First-principles data

| Formula | Symmetry | System | Theory | Remark | Result |
|---|---|---|---|---|---|
| Mg5CuIn4 | P4/mmm | - | r²SCAN | - | Cu 3d projected DOS at the Fermi level (states/eV per Cu atom) 0.051; In 5s projected DOS at the Fermi level (states/eV per In atom) 0.12; In 5p projected DOS at the Fermi level (states/eV per In atom) 0.42 |
| beta-Ge$_3$N$_4$ | - | antisite N on the Ge sublattice | r2SCAN with HSE06 band edges | - | ZPL (h⁺ capture at q = -1) 1.90 eV; E$_{rel}$ (h⁺ capture at q = -1) 0.82 eV; average phonon energy ⟨ħω⟩ for hole trapping at a defect of charge -1 54 meV; lower bound on the HR factor for hole capture at charge -1 15.1; classical hole capture barrier (q = -1) 0.35 eV; free-to-bound emission peak (radiative hole capture, initial q = -1) 1.08 eV |
| GdPdTl | P$\bar{6}$2m | - | r²SCAN | - | electronic density of states at the Fermi level N(E$_F$) 0.54 per eV per atom |
| Si | - | Al migration by the vacancy mechanism, diamond-cubic, on Si's site, paired with a vacancy of Si, charge 0, unpaired electrons: 1 | r²SCAN | this method missed its lab check | migration energy for three-dimensional diffusion 1.59 eV |